Computed values

Formula & Symmetry & Case & Functional & Remark & Result \\
\hline
actinium gallium oxide (AcGaO$_{3}$) & No. 221 & carriers: holes & HSE06 with spin-orbit coupling where it matters, averaged at 300 K, over all directions & - & mean hole mass in HSE06 1.63 mₑ \\
Tl2U2ZrSe6 & C2/m & - & r²SCAN+rVV10 & - & sizes of spin moments (with spin-orbit coupling, U) 2.36 μB; sizes of spin moments (with spin-orbit coupling, Zr) 0.25 μB; net spin moment (with spin-orbit coupling) 5.77 μB per formula unit \\
lithium uranium iodide (LiUI$_{6}$) & No. 162 & - & r²SCAN+rVV10 shifted to the HSE06 gap & - & computed onset above band gap 0.14 eV; onset of direct absorption at 10 per μm 2.23 eV; direct absorption at 589 nm 6.0 per μm; efficiency of an ideal solar cell 0.5 μm thick by direct absorption 24.3 % \\
Pb0.5Rh0.5O2 & P42/mnm & random alloy & r²SCAN & - & volume 12.2 Å³/atom \\
PtSn(10$\bar{1}$1) (P6$_{3}$/mmc)/SrS$_{2}$(001) (I4/mcm) & - & - & r²SCAN+rVV10 & this method failed a lab check: work of separation & work of separation 1.79 J/m² \\
TmMg$_{2}$ Laves phase & - & - & r²SCAN & - & width of hyperbolic range 0.00 eV; mean interband ε2 from 800 to 2500 nm 43 \\
hafnium zirconium platinum antimonide (Hf$_{2}$ZrPt$_{4}$Sb$_{4}$) & No. 121 & - & HSE06 + SOC & - & undoped conductivity over relaxation time (900 K) 0.0021 ×10¹⁸ per Ω m s \\
intermetallic La$_{2}$Ni$_{3}$Pd$_{3}$Au & No. 8 & - & r²SCAN & - & density 10.31 g/cm³; mean distance to the nearest neighbour 2.701 Å; lattice constant a 9.065 Å; lattice constant b 5.150 Å; lattice constant c 8.027 Å; β of the conventional cell 123.5 ° \\